1. intermetallic WCr₄Ir [F-43m]: r2SCAN meta-GGA interband imaginary permittivity ε″ at 0.5 eV 97, interband imaginary permittivity ε″ at 0.75 eV 80, interband imaginary permittivity ε″ at 1 eV 64, interband imaginary permittivity ε″ at 1.25 eV 57, interband imaginary permittivity ε″ at 1.5 eV 49, interband imaginary permittivity ε″ at 2 eV 47
2. potassium sodium gallium oxide (K₂NaGaO₃) [Cmme]: r2SCAN meta-GGA ΔEf -1.80 eV atom⁻¹
3. barium calcium magnesium antimonide (BaCaMgSb₂) [Cmc2₁]: r2SCAN meta-GGA powder SHG coefficient 18.3 pm/V, d_max for E(2ω) ∥ E(ω) 32.5 pm/V, Miller δ 0.034 pm/V
4. rock-salt TlCl [Fm-3m]: PET-OMat-S (machine-learned potential) (remark: without LO-TO splitting) highest-frequency Γ mode without LO–TO splitting 61 1/cm; vs expt.: TlCl (Pm-3m): zone-centre TO phonon 63 cm⁻¹ (infrared reflectivity oscillator fit)
5. TaAsO₄ [Pnna]: r2SCAN meta-GGA effective mass of electrons 1.10 m_0
6. sodium nickel oxide (NaNi₂O₄) [P2₁/m], temperature: 300: Boltzmann equation in the hybrid HSE06 (remark: without scattering by spins, k-mesh untested) average lattice thermal conductivity at 300 K from the Boltzmann transport equation (HSE06) 14.55 W/mK, lowest directional lattice thermal conductivity at 300 K from the Boltzmann transport equation with HSE06 3.13 W/mK, κph anisotropy ratio (max/min, 300 K, HSE06-BTE) 8.15
7. niobium zinc aluminum carbide (Nb₄ZnAlC₂) [P-6m2], W_{Nb} (site 1 of 2), 1 in 16: DFT (PBEsol) density of states within about 0.4 eV of the Fermi energy 0.442 states/eV per atom
8. cubic Li₂S: DFT (PBEsol) isotropic Poisson ratio (VRH) 0.185, longitudinal wave velocity of the polycrystalline aggregate 7.183 km s⁻¹, vt (polycrystal) 4.466 km s⁻¹, elastic Debye temperature θD 593.4 K